Calculated properties

At the an optimally tuned hybrid (PBE-based) level, Zr3WN6 (space group Cmc21) shows a tuned share of exact exchange at short range of 13.4 % and a spread of the Wannier function that it's tuned on of 2.08 Å².
According to an optimally tuned hybrid (PBE-based), calcium pyroantimonate (space group Imma) has a tuned share of exact exchange at short range of 28.6 % and a spread of the Wannier function that it's tuned on of 1.00 Å².
At the an optimally tuned hybrid (PBE-based) level, AgCuCdSiTe4 (space group I-4) shows a tuned share of exact exchange at short range of 31.3 % and a spread of the Wannier function that it's tuned on of 3.26 Å².
At the an optimally tuned hybrid (PBE-based) level, double perovskite Sr2CdTeO6 shows a tuned share of exact exchange at short range of 25.2 % and a spread of the Wannier function that it's tuned on of 1.06 Å².